Calculated properties

Compound & Symmetry & Functional & Result \\
\hline
SrHf(BO3)2 & R3 & PBE0 & unit cell volume (hexagonal axes) 1102 Å³; number of formula units Z 9 \\
MgZn₂SeTe₂ & I4̄m2 & HSE12 & volume of the unit cell 339.6 Å³; number of atoms in the cell 12 \\
MgAg₃ & P6₃/mmc & GGA-PBEsol & unit-cell volume (8 atoms) 135.8 Å³; volume per atom 16.97 Å³ \\
Tl2Te3 & Cc & MS2 & unit-cell volume 681.6 Å³; number of atoms in the cell 20; volume per atom 34.08 Å³ \\